{"formula": "copper germanide", "sg": "I4/mmm, #139", "case": "(100) surface plane, 11.0-Å-thick slab", "xc": "r2SCAN+SOC", "remark": "doubtful: it includes the strain energy of another functional's geometry", "surface energy [J/m2]": 1.3}
{"formula": "V3S", "sg": "I-42m", "case": "(110) surface", "xc": "DFT-r2SCAN", "surface energy [J/m2]": 1.8}
{"formula": "K2Ag", "sg": "I4/mcm", "case": "(211) surface", "xc": "DFT-r2SCAN", "remark": "perhaps lowered by a distortion", "surface energy [J/m2]": 0.1}
{"formula": "hexagonal Co2Ge", "sg": "P63/mmc", "case": "(10-12) surface", "xc": "DFT-r2SCAN", "remark": "perhaps lowered by a distortion", "surface energy [J/m2]": 1.4}
{"formula": "kagome Fe3Sn2", "case": "(01-12) surface plane, outermost layer Sn, subsurface 2 Fe", "xc": "DFT-r2SCAN", "surface energy [J/m2]": 1.2}
{"formula": "Sr4CaO5 (strontium calcium oxide)", "sg": "I4/m, #87", "case": "(110) surface plane, 11.3-Å-thick slab", "xc": "vdW-DF", "remark": "doubtful: it includes the strain energy of another functional's geometry", "surface energy [J/m2]": 1.1}
{"formula": "InSbTe3", "sg": "R3m, #160", "case": "(11-20) surface plane", "xc": "r2SCAN+rVV10", "surface energy [J/m2]": 0.4}
{"formula": "CaCd3Se4 (calcium cadmium selenide)", "sg": "P-43m, #215", "case": "(210) surface plane", "xc": "r2SCAN+rVV10", "surface energy [J/m2]": 0.6}
{"formula": "AgCuZnSnTe4", "sg": "I-4, #82", "case": "(112) surface plane", "xc": "r2SCAN+rVV10", "remark": "may be polar", "surface energy [J/m2]": 0.5}
{"formula": "half-Heusler TaIrGe", "case": "(111) surface plane", "xc": "r2SCAN+rVV10", "remark": "may be polar", "surface energy [J/m2]": 2.5}
{"formula": "GeSi8As7", "sg": "P2/m, #10", "case": "(102) surface plane", "xc": "DFT-r2SCAN", "remark": "may be polar", "surface energy [J/m2]": 0.3}
{"formula": "LaYRuPd", "sg": "F-43m", "case": "(110) surface, 7.4 Å film", "xc": "DFT-PBEsol", "surface energy [J/m2]": 1.2}